1. LaBa2SbO6 in Fm-3m: r²SCAN unit cell volume 651.2 Å³, number of atoms in the cell 40
2. Sn4Pt in P4/nbm: MACE-MPA-0 (machine-learned potential) unit cell volume 246.5 Å³, number of atoms in the cell 10
3. ScY2N3 in P-3m1: r²SCAN cell volume V (6 atoms) 81.36 Å³
4. PdPt3 in I4/mmm: r²SCAN unit cell volume 122.4 Å³, number of atoms in the cell 8, volume per atom 15.30 Å³
5. TiRh4Zn2Mg in P4/mmm: r²SCAN cell volume V (8 atoms) 110.9 Å³
6. SnHf3O8 in P-43m: r²SCAN unit cell volume 131.2 Å³, number of atoms in the cell 12
7. VSrF6 in P-1: r²SCAN+U volume of the unit cell (8 atoms) 100.0 Å³
8. Ge3As2Se3 in P21: r²SCAN+rVV10 cell volume (Z = 6) 1238 Å³
9. beta-sodium tetrahydridoborate in P42/nmc: revPBE+D3 unit cell volume 102.8 Å³, number of formula units Z 2
10. CO2 in Pbcn: rVV10 (remark: doubtful: two programs disagree under rVV10) unit-cell volume (12 atoms) 170.9 Å³
11. Be3HCl5 in Cc: r²SCAN+rVV10 volume of the unit cell 758.2 Å³, number of atoms in the cell 36
12. ScLaSb in I4/mmm: N12 unit cell volume 329.2 Å³, number of atoms in the cell 12